| Formula | Space group | Case | Theory | Remark | Result |
|---|---|---|---|---|---|
| UCuNaSe3 | Cmcm | - | r²SCAN shifted to the HSE06 gap | - | refractive index in the long-wavelength limit 2.50; ε_inf 6.27; refractive index at 589 nm 2.77; optical anisotropy Δn in the long-wavelength limit 0.308; Δn(589 nm) 0.538; direct-transition absorption onset at α = 1 × 10⁴ cm⁻¹ 2.34 eV |
| AuMgLaGe2 | I-4m2 | - | r²SCAN | - | volume-normalized absorption cross section of a small nanosphere in water (400–700 nm) 13 μm²/μm³; volume-normalized absorption cross section of a small nanosphere in water (700–1350 nm) 6.3 μm²/μm³ |
| ScSe3 | Cmcm | - | r²SCAN+rVV10 | - | shear elastic modulus 31.3 GPa; modulus of elasticity in tension 79.9 GPa; Poisson's ratio ν 0.28; ρ 5.55 g cm⁻³; bulk modulus 51.5 GPa; universal anisotropy 3.0 |
| W2GaLiO8 | P2/c | silicon-for-gallium substitution (Si_Ga) | r²SCAN with HSE06 band edges | further charges may be stable | 300 K emission peak width (FWHM) for capture of a VBM hole by the 0 charge state 0.67 eV |